cubic cadmium peroxide [Pa-3] | optPBE-vdW | conventional cell volume (12 atoms): 158.2 Å³
BaRh2Ge2 [I4/mmm] | PBE | unit cell volume (Z = 2): 215.9 Å³
YBiIrSe5 [P-3m1] | r2SCAN+rVV10 | volume of the conventional unit cell: 404.5 Å³ | number of formula units Z: 2
BiAsO3 [P21/m] | PBE | volume of the unit cell (10 atoms): 154.5 Å³ | volume per atom: 15.45 Å³
NbW4TiC6 [P-6m2] | PBEsol | volume of the conventional unit cell: 125.6 Å³ | number of atoms in the cell: 12
SnGe3Se3Te [Cm] | MACE-MPA-0 (machine-learned potential) | unit cell volume (16 atoms): 417.0 Å³
BaYTe2F [P4/mmm] | PET-MAD-S 1.6+D3(BJ) (machine-learned potential) | unit cell volume (5 atoms): 157.7 Å³
TaNbPt8 [Cmmm] | r2SCAN | unit cell volume: 313.5 Å³ | number of formula units Z: 2
tantalum diantimonide [I4/mmm] | MS1 | unit cell volume (Z = 2): 126.0 Å³
LaMgSi2 [I41/amd] | r2SCAN | conventional cell volume: 693.1 Å³ | number of formula units Z: 8
ordered InTe0.5Se2.5 [P-1] | r2SCAN+rVV10 | unit cell volume: 2289 Å³ | number of atoms in the cell: 80
Ti6GaPb [P-6m2] | PET-MAD-S 1.6 (machine-learned potential) | unit cell volume: 140.2 Å³ | number of formula units Z: 1
InGa5PBi5 [P3m1] | PBEsol | volume of the conventional unit cell (12 atoms): 366.8 Å³ | volume per atom: 30.57 Å³
L10 iron platinum | HSE06+D3 | volume of the unit cell (2 atoms): 27.24 Å³ | volume per atom: 13.62 Å³
Mg2CdZn2Se5 [I-4m2] | LDA | unit-cell volume: 489.9 Å³ | number of formula units Z: 2
MoRe2O9 [P4/mmm] | MACE-MPA-0 (machine-learned potential) | unit cell volume: 166.1 Å³ | number of formula units Z: 1
Ti2Mn2Ru [R-3m] | r2SCAN+rVV10 (remark: doubtful) | unit cell volume (hexagonal axes): 219.5 Å³ | number of formula units Z: 3 | volume per atom: 14.63 Å³
Li8Ca5MgSi4N12 [C2/m] | r2SCAN | volume of the conventional unit cell (Z = 2): 656.4 Å³
VTaC2 [R-3m] | LDA | volume of the conventional unit cell (hexagonal axes, Z = 3): 117.1 Å³
Ta2Ni5Pd5 [Pmmm] | PET-OMat-S (machine-learned potential) | unit cell volume: 165.3 Å³ | number of formula units Z: 1
Y2PSb [P4/mmm] | HSE06 | volume of the unit cell: 105.1 Å³ | number of formula units Z: 1
Pd2IrTe6 [P-31m] | r2SCAN+rVV10 | volume of the conventional unit cell (Z = 1): 220.0 Å³ | volume per atom: 24.45 Å³
KCaP [F-43m] | r2SCAN+rVV10 | unit-cell volume: 365.3 Å³ | number of formula units Z: 4
HfGeTiO6 [Imm2] | r2SCAN | conventional cell volume: 174.0 Å³ | number of formula units Z: 2 | volume per atom: 9.667 Å³
V2Ru2PtAu3 [Fmmm] | SevenNet-l3i5 (machine-learned potential) | unit-cell volume (32 atoms): 492.9 Å³ | volume per atom: 15.40 Å³
Ag2HgGeTe2S2 [C2] | r2SCAN+rVV10 | unit-cell volume (16 atoms): 423.0 Å³
Cu2ZrS3 [C2/m] | r2SCAN | unit cell volume (24 atoms): 452.0 Å³
Pt3Pd [Cmmm] | EAM (force field) | volume of the unit cell: 119.2 Å³ | number of formula units Z: 2
ZrPtPdMg [F-43m] | PBEsol | unit cell volume: 271.0 Å³ | number of formula units Z: 4
InGa4BAs6 [P3m1] | r2SCAN | volume of the conventional unit cell (12 atoms): 266.2 Å³
In4AlN4Sb [R3m] | rev-vdW-DF2 | cell volume (hexagonal axes): 526.2 Å³ | number of atoms in the cell: 30
Cu2Au7 [P-31m] | rMS-RPBEl | cell volume V (9 atoms): 144.4 Å³ | volume per atom: 16.05 Å³